Q: What does DFT (r2SCAN) give for Ag₂Au₆Ga (No. 71)?
A: The Ag 4d partial density of states at the Fermi level per eV per Ag atom is 0.037, the Au 5d partial density of states at the Fermi level per eV per Au atom is 0.069, the Ga 4s partial density of states at the Fermi level per eV per Ga atom is 0.082 and the Ga 4p partial density of states at the Fermi level per eV per Ga atom is 0.39.

Task: estimate the r2SCAN+rVV10 result for BaPdSnBi (No. 63).
Answer: Ba 5d partial density of states at the Fermi level per eV per Ba atom 0.33, Pd 4d partial density of states at the Fermi level per eV per Pd atom 0.20, Sn 5s partial density of states at the Fermi level per eV per Sn atom 0.078, Sn 5p partial density of states at the Fermi level per eV per Sn atom 0.44, Bi 6s partial density of states at the Fermi level per eV per Bi atom 0.016 and Bi 6p partial density of states at the Fermi level per eV per Bi atom 0.34

Task: estimate the DFT (r2SCAN) result for CaAu₆Zn₆ (No. 71).
Answer: Ca 3d partial density of states at the Fermi level per eV per Ca atom 0.34, Au 5d partial density of states at the Fermi level per eV per Au atom 0.052 and Zn 3d partial density of states at the Fermi level per eV per Zn atom 0.007

Q: What does DFT (r2SCAN) give for ordered YGa₀.₅Al₀.₅ (No. 225)?
A: The Y 4d partial density of states at the Fermi level per eV per Y atom is 0.46, the Ga 4s partial density of states at the Fermi level per eV per Ga atom is 0.058, the Ga 4p partial density of states at the Fermi level per eV per Ga atom is 0.14 and the Al 3p partial density of states at the Fermi level per eV per Al atom is 0.20.